{"formula": "Mg₂GaSi₂N₅", "sg": "P2₁", "xc": "r2SCAN", "density [g/cm3]": 3.77, "ΔE vs. competing phases [meV/atom]": 32, "cohesive energy of the solid [eV atom⁻¹]": 5.15}
{"formula": "Li3AuH", "sg": "Pm-3m", "xc": "r2SCAN", "density [g/cm3]": 5.95, "cohesive energy of the solid [eV atom⁻¹]": 2.51, "N(EF) [per eV per atom]": 0.254}
{"formula": "AgSnF3", "sg": "R3c", "xc": "r²SCAN+rVV10", "density [g/cm3]": 6.22, "cohesive energy of the solid [eV atom⁻¹]": 3.85}
{"formula": "Be₂H(NH₂)Br₂", "sg": "C2", "xc": "r²SCAN+rVV10", "density [g/cm3]": 2.86, "ΔE vs. competing phases [meV/atom]": 41, "cohesive energy of the solid [eV atom⁻¹]": 3.57}
{"formula": "LuCo₃", "sg": "R-3m", "xc": "r2SCAN", "density [g/cm3]": 10.42, "ΔE vs. competing phases [meV/atom]": 12, "cohesive energy of the solid [eV atom⁻¹]": 4.79}
{"formula": "Sr₂CaCl₆", "sg": "P-62m", "xc": "r²SCAN+rVV10", "density [g/cm3]": 3.31, "cohesive energy of the solid [eV atom⁻¹]": 4.43}
{"formula": "NbSiSb", "sg": "P4/nmm", "xc": "r2SCAN", "density [g/cm3]": 7.34, "ΔE vs. competing phases [meV/atom]": -26, "cohesive energy of the solid [eV atom⁻¹]": 4.99, "N(EF) [per eV per atom]": 0.15}
{"formula": "CsV₂HS₂", "sg": "P4/mmm", "xc": "r²SCAN+rVV10", "density [g/cm3]": 4.40, "ΔE vs. competing phases [meV/atom]": -71, "cohesive energy of the solid [eV atom⁻¹]": 4.32}
{"formula": "Li₅TiN₃", "sg": "Imm2", "xc": "r2SCAN", "density [g/cm3]": 2.44, "ΔE vs. competing phases [meV/atom]": 5, "cohesive energy of the solid [eV atom⁻¹]": 3.98, "expt.": "Li5TiN3 (cubic, Ia-3): density = 2.42 g/cm³ (X-ray)"}
{"formula": "Ba3Ga2N4", "sg": "Pnna", "xc": "r2SCAN", "density [g/cm3]": 6.15, "ΔE vs. competing phases [meV/atom]": -21, "cohesive energy of the solid [eV atom⁻¹]": 4.16, "expt.": "density = 6.148 g/cm³ (orthorhombic, calculated from X-ray cell)"}
{"formula": "1T-FeCl2", "sg": "P-3m1", "xc": "r²SCAN+rVV10", "density [g/cm3]": 3.33, "cohesive energy of the solid [eV atom⁻¹]": 3.66, "expt.": "FeCl2 (R-3m): cohesive energy = 3.47 eV per atom (heats of formation); FeCl2 (lawrencite, R-3m): density = 3.212 g/cm³ (X-ray)"}
{"formula": "Pb6As2S9", "sg": "P-3", "xc": "r2SCAN", "density [g/cm3]": 6.00, "cohesive energy of the solid [eV atom⁻¹]": 3.36}
{"formula": "NaCu₄S₄", "sg": "P-3m1", "xc": "PBEsol", "density [g/cm3]": 4.58, "N(EF) [per eV per atom]": 0.25}
{"formula": "Ni₃Bi₂S₂", "sg": "C2/m", "xc": "r2SCAN", "density [g/cm3]": 8.49, "ΔE vs. competing phases [meV/atom]": -10, "cohesive energy of the solid [eV atom⁻¹]": 3.81, "N(EF) [per eV per atom]": 0.29, "expt.": "Ni3Bi2S2 (parkerite, Pmc21): density = 8.4 g/cm³"}
{"formula": "RhPdH₂", "sg": "P4/nmm", "xc": "PBEsol", "density [g/cm3]": 10.68, "N(EF) [per eV per atom]": 0.76}
{"formula": "LiCa₃N", "sg": "R3m", "xc": "PBEsol", "density [g/cm3]": 1.76, "N(EF) [per eV per atom]": 0.56}
{"formula": "ScCo₂Ge₂", "sg": "I4/mmm", "xc": "PBEsol", "density [g/cm3]": 7.15, "N(EF) [per eV per atom]": 0.55}
{"formula": "MgThO₃", "sg": "R3c", "xc": "r2SCAN", "density [g/cm3]": 8.05, "ΔE vs. competing phases [meV/atom]": 182, "cohesive energy of the solid [eV atom⁻¹]": 6.75}
{"formula": "Ni2Mn5O12", "sg": "P-1", "xc": "PBE", "density [g/cm3]": 4.92, "ΔE vs. competing phases [meV/atom]": 32, "cohesive energy of the solid [eV atom⁻¹]": 4.97}
{"formula": "lead dithiocyanate (Pb(SCN)₂)", "sg": "C2/m", "xc": "r²SCAN+rVV10", "density [g/cm3]": 3.96, "cohesive energy of the solid [eV atom⁻¹]": 4.79, "expt.": "Pb(SCN)2 (monoclinic, C2/c): density = 3.82 g/cm³"}
{"formula": "TiPd₂", "sg": "I4/mmm", "xc": "r2SCAN", "density [g/cm3]": 9.48, "ΔE vs. competing phases [meV/atom]": -6, "cohesive energy of the solid [eV atom⁻¹]": 4.94, "N(EF) [per eV per atom]": 0.65}
{"formula": "Ti₂Nb₄HgIn", "sg": "P4/mmm", "xc": "r2SCAN", "density [g/cm3]": 8.83, "ΔE vs. competing phases [meV/atom]": 5, "N(EF) [per eV per atom]": 0.84}
{"formula": "calcium dioxide (CaO₂)", "sg": "P2₁/c", "xc": "r2SCAN", "density [g/cm3]": 3.20, "cohesive energy of the solid [eV atom⁻¹]": 4.75, "expt.": "CaO2 (I4/mmm): density = 3.23 g/cm³"}
{"formula": "EuTa2O6", "sg": "P4/mmm", "xc": "r2SCAN", "density [g/cm3]": 8.23, "cohesive energy of the solid [eV atom⁻¹]": 7.17, "N(EF) [per eV per atom]": 0.30}